DFT results

half-Heusler LiInSn (space group F-43m), 119Sn Mössbauer spectrum; DFT (r2SCAN); Sn Mössbauer isomer shift with respect to CaSnO₃ or SnO₂: 1.99 mm/s; QS(Sn): 0.00 mm/s
Ba₃Pt₇Sn₂ (space group R3̄m, No. 166), 119Sn Mössbauer spectrum; DFT (r2SCAN); Sn Mössbauer isomer shift with respect to CaSnO₃ or SnO₂: 1.66 mm/s; QS(Sn): 0.93 mm/s; EFG tensor eigenvalue V_zz for Sn: -11.2 ×10²¹ V/m²; asymmetry parameter of the electric field gradient at Sn: 0.00
Sc8IrSn2 (space group C2/m), 119Sn Mössbauer spectrum; DFT (r2SCAN); Sn Mössbauer isomer shift with respect to CaSnO₃ or SnO₂: 1.70 mm/s; QS(Sn): -0.86 mm/s; EFG tensor eigenvalue V_zz for Sn: 10.3 ×10²¹ V/m²; asymmetry parameter of the electric field gradient at Sn: 0.30
VInSn4 (space group P4/mcc), 119Sn Mössbauer spectrum; DFT (r2SCAN); Sn Mössbauer isomer shift with respect to CaSnO₃ or SnO₂: 2.43 mm/s; QS(Sn): 1.61 mm/s; EFG tensor eigenvalue V_zz for Sn: -18.0 ×10²¹ V/m²; asymmetry parameter of the electric field gradient at Sn: 0.71
La₂SnBi₅ (space group Cmmm, No. 65), 119Sn Mössbauer spectrum; r²SCAN+rVV10; Sn Mössbauer isomer shift with respect to CaSnO₃ or SnO₂: 2.67 mm/s; QS(Sn): -1.41 mm/s; EFG tensor eigenvalue V_zz for Sn: 17.0 ×10²¹ V/m²; asymmetry parameter of the electric field gradient at Sn: 0.02
Y3SnS2 (space group P-3m1), 119Sn Mössbauer spectrum; DFT (r2SCAN); Sn Mössbauer isomer shift with respect to CaSnO₃ or SnO₂: 2.00 mm/s; QS(Sn): 1.34 mm/s; EFG tensor eigenvalue V_zz for Sn: -16.2 ×10²¹ V/m²; asymmetry parameter of the electric field gradient at Sn: 0.00
Y₅AgSn₃ (space group P6₃/mcm, No. 193), 119Sn Mössbauer spectrum; DFT (r2SCAN); Sn Mössbauer isomer shift with respect to CaSnO₃ or SnO₂: 1.78 mm/s
ZrRhCuSn (space group F4̄3m, No. 216), 119Sn Mössbauer spectrum; DFT (r2SCAN); Sn Mössbauer isomer shift with respect to CaSnO₃ or SnO₂: 1.26 mm/s; QS(Sn): 0.00 mm/s
La5Sn2Ge2 (space group Cmce), 119Sn Mössbauer spectrum; DFT (r2SCAN); Sn Mössbauer isomer shift with respect to CaSnO₃ or SnO₂: 1.96 mm/s; QS(Sn): -0.83 mm/s; EFG tensor eigenvalue V_zz for Sn: 9.84 ×10²¹ V/m²; asymmetry parameter of the electric field gradient at Sn: 0.36
Ti₆AgSn (space group P6̄m2, No. 187), 119Sn Mössbauer spectrum; DFT (r2SCAN); Sn Mössbauer isomer shift with respect to CaSnO₃ or SnO₂: 1.49 mm/s; QS(Sn): 0.12 mm/s; EFG tensor eigenvalue V_zz for Sn: 1.25 ×10²¹ V/m²; asymmetry parameter of the electric field gradient at Sn: 0.99
CsCeSnSe₃ (space group P2₁/m, No. 11), 119Sn Mössbauer spectrum; r²SCAN+rVV10; Sn Mössbauer isomer shift with respect to CaSnO₃ or SnO₂: 2.87 mm/s; QS(Sn): 0.99 mm/s; EFG tensor eigenvalue V_zz for Sn: -11.9 ×10²¹ V/m²; asymmetry parameter of the electric field gradient at Sn: 0.15
Sr₅Sn₂Bi₂ (space group Cmce, No. 64), 119Sn Mössbauer spectrum; r²SCAN+rVV10; Sn Mössbauer isomer shift with respect to CaSnO₃ or SnO₂: 2.03 mm/s; QS(Sn): -0.33 mm/s; EFG tensor eigenvalue V_zz for Sn: 3.92 ×10²¹ V/m²; asymmetry parameter of the electric field gradient at Sn: 0.36